DFT results

Task: estimate the r²SCAN result for EuMn2P2 [P-3m1].
Answer: ε_2^inter(0.5 eV) 11, ε_2^inter(0.75 eV) 6.0, ε_2^inter(1 eV) 8.1, ε_2^inter(1.25 eV) 6.1, ε_2^inter(1.5 eV) 5.6 and ε_2^inter(2 eV) 8.3

Task: estimate the r²SCAN result for YScIn [I4mm].
Answer: lightness in the CIE L*a*b* color space 75, a* value 3, yellowness (b*) -1 and chroma in the CIE L*a*b* colour space 4

Q: What does PBEsol give for ceria (CeO2) [Fm-3m]?
A: The lowest optical phonon frequency at Γ (imaginary shown as negative) is 279.8 cm-1.

Task: estimate the optPBE-vdW result for CsRbBr2F2 [I4mm].
Answer: E_form -2.06 eV per atom

Task: estimate the r²SCAN result for K2PbSnO4 [Pmn21].
Answer: energy above hull (E_hull) 70 meV atom⁻¹, atomisation energy per atom 3.98 eV per atom, D_calc 4.84 g/cm³ and ΔE_f with SOC -1.560 eV per atom

Q: What does r2SCAN+U+rVV10 give for KAgFe2I8 [P-3]?
A: The 5p orbital population per I atom (occupied states) is 5.4 and the normalized first moment of the occupied I 5p projected density of states about the VBM is -1.83 eV.

Task: estimate the r2SCAN+rVV10 result for K3Ce2HgS6 [C2/m].
Answer: density of states at the Fermi energy including spin-orbit interaction 0.90 per eV per atom

Q: What does r²SCAN give for HfSiO4 with a crystalline NiW overlayer (remark: a learned potential made the glass)?
A: The vacuum work function of the electrode cleaved from the insulator is 4.538 eV and the work of separation W_sep without relaxation is 1.901 J/m².

Task: estimate the TPSS result for MnCu2Al Heusler alloy [Fm-3m].
Answer: E_form -0.14 eV per atom

Task: estimate the r²SCAN result for UPuRuPd [F-43m].
Answer: mean net atomic charge of U from Bader analysis 0.78 e, mean net atomic charge of Pu from Bader analysis 0.62 e, mean net atomic charge of Ru from Bader analysis -0.69 e and mean net atomic charge of Pd from Bader analysis -0.71 e

Task: estimate the r2SCAN+rVV10 with HSE06 band edges result for F-43m BAs(111)B on Fd-3m Si(111), fit 3.
Answer: barrier height for holes going from the film to the substrate 0.202 eV and barrier height for electrons going from the substrate to the film 0.841 eV

Task: estimate the r2SCAN shifted to the HSE06 gap result for Cs2RbHfOF5 [I4mm].
Answer: refractive index perpendicular to the c axis at 589 nm 1.54 and refractive index along the c axis at 589 nm 1.60

Task: estimate the SCAN result for MnFeCo3Pt3 [P4mm] (remark: doubtful: it includes the strain energy of another functional's geometry).
Answer: E_form -0.27 eV per atom

Task: estimate the r²SCAN result for FeGe2 [C2/m].
Answer: d ln μ/d ln V of the magnetic moment μ 2.31 and bulk modulus 101 GPa

Q: What does r2SCAN+rVV10 give for Cs3Mg2PaS6 [C2/m]?
A: The V/N is 26.7 Å^3/atom.

Q: What does SevenNet-l3i5 (machine-learned potential) give for elpasolite Cs2NaYF6 [Fm-3m]?
A: The V/N is 19.5 Å^3/atom.

Task: estimate the r²SCAN result for CaLaCo2Ge4 [Amm2].
Answer: total magnetic moment per atom 0.00 Bohr magnetons per atom

Q: What does rev-vdW-DF2 give for TiMo3Se6Te2 [Imm2] (+0.75% (010) biaxial strain)?
A: The mean density of states in a window of roughly ±0.4 eV centred on E_F is 0.465 states/eV per atom, the strain energy per atom is 1.024 meV atom⁻¹ and the average in-plane stress (tensile positive) is 1.186 GPa.

Task: estimate the r2SCAN + spin-orbit coupling result for YZrNi10 [Pmmm].
Answer: dimensionless magnetic hardness (κ) 1.58, upper bound on (BH)_max 12 kJ/m³ and spin contribution to the magnetization 0.25 T

Task: estimate the HSE06 result for Cs2MoBr5I [I4mm] (-1.5% biaxial strain in the (001) plane).
Answer: total magnetic moment per atom 0.22 Bohr magnetons per atom

Q: What does PBEsol give for BaSrAu3Al4As [Pmm2] (1 + 1 superlattice)?
A: The mean density of states in a window of roughly ±0.4 eV centred on E_F is 0.472 states/eV per atom and the maximum zone-centre phonon frequency ω_max of the modelled cell is 297.4 cm-1.

Q: What does r2SCAN+rVV10 give for CsKCa2Bi2 [P4mm]?
A: The 5p orbital population per Cs atom (occupied states) is 6.0, the normalized first moment of the occupied Cs 5p projected density of states about the VBM is -8.90 eV, the 3p orbital population per K atom (occupied states) is 6.0, the normalized first moment of the occupied K 3p projected density of states about the VBM is -14.74 eV, the 6s orbital population per Bi atom (occupied states) is 1.8 and the normalized first moment of the occupied Bi 6s projected density of states about the VBM is -9.19 eV.

Task: estimate the r²SCAN result for the dilute limit of Ga doping in NiGe2 [Cmce] (remark: it replaces Ge).
Answer: solution enthalpy at the solid solubility limit -0.22 eV and volume change of the host lattice -1.9 Å³ per solute atom

Q: What does r2SCAN+rVV10 give for Mg(H2SO4)2(HSO4)2 [P21/c]?
A: The Mg phonon band center is 309 cm-1, the H phonon band center is 1581 cm-1, the S phonon band center is 683 cm-1 and the O phonon band center is 520 cm-1.

Q: What does r2SCAN+D3(BJ) give for AlGa3Se4F4 [P3m1]?
A: The bulk modulus B_0 is 33 GPa.

Task: estimate the r2SCAN+rVV10 with HSE06 band edges result for a Ba(110)/TeO2(100) stack (remark: the interface didn't stay intact).
Answer: Φ_Bn 1.13 eV

Q: What does r2SCAN+rVV10 give for Sn2O [P-1]?
A: The total magnetic moment per atom is 0.00 Bohr magnetons per atom.

Q: What does r²SCAN give for Fe2NiPt5 [Pbam]?
A: The nearest-neighbour bond length d(Fe–Pt) is 2.62 Å and the nearest-neighbour bond length d(Ni–Pt) is 2.64 Å.

Q: What does r²SCAN give for LaPO4 [P21/c]?
A: The mean Bader basin volume V_Bader of La is 17.6 Å3, the mean Bader basin volume V_Bader of P is 2.8 Å3 and the mean Bader basin volume V_Bader of O is 14.2 Å3.

Q: What does r²SCAN give for Na2LiBe2F7 [P-421m]?
A: The energy above hull (E_hull) is 4 meV atom⁻¹, the atomisation energy per atom is 4.77 eV per atom and the D_calc is 2.49 g/cm³.

Task: estimate the r2SCAN shifted to the HSE06 gap result for Na3Ga(SO4)3 [R-3].
Answer: refractive index perpendicular to the c axis at 589 nm 1.59 and refractive index along the c axis at 589 nm 1.57

Q: What does PBEsol give for BeCdHgSe3 [Cm]?
A: The m_e* is 0.07 m0.